First-principles data

chalcopyrite silver indium disulfide (space group I-42d), S-on-In antisite by HSE06 => luminescence band width at 300 K for capture of a hole by the defect with charge -1 0.29 eV